BaIrO5 (P-1) by r2SCAN+rVV10 → magnetic moment 0.00 μB/formula unit
CaLuV2O6 (P21) by r2SCAN+U (remark: the magnetic order is undecided) → magnetic moment 3.0 μB/formula unit
Nd2CoPtO6 (P21/c) by r2SCAN+U (remark: 4f moments left out) → magnetic moment 0.00 μB/formula unit
PbCo2F6 (P-31m) by r2SCAN+SOC (remark: another spin order may be lower) → magnetic moment 6.00 μB/formula unit
skutterudite EuOs4Sb12 by r2SCAN+rVV10 → magnetic moment 5.75 μB/formula unit
monoclinic BaMgCrF7 (No. 14) by r2SCAN+U (remark: the magnetic order is undecided) → magnetic moment 3.0 μB/formula unit
RaPo (P63/mmc) by DFT (r2SCAN) → magnetic moment 0.00 μB/formula unit
Heusler Co2FeSn (No. 225) by r2SCAN+rVV10 → magnetic moment 6.00 μB/formula unit